Simulation summary

HSE predicts that Zn2SiTe4 [Pnma] has a calculated minimum direct band gap of 1.88 eV and a calculated band gap with SOC of 1.39 eV.
r²SCAN predicts that cubic TaGe [P213, #198] has a centroid of the Ta-projected phonon DOS of 136 1/cm and a centroid of the Ge-projected phonon DOS of 190 1/cm.
r²SCAN and r²SCAN+rVV10 predicts that Bi2Sn2S5 [P-3m1] has an electronic dielectric constant of 16.6, an ε_ion of 200, a n of 4.07, a birefringence Δn of 0.942, a sub-bandgap reflectance of 0.367 and an electronic polarizability of 45.6 Å³ per formula unit.
r²SCAN predicts that cubic MgMnRh2 [Fm-3m, #225] (remark: not the ground state) has a bulk modulus B_0 of 148 GPa.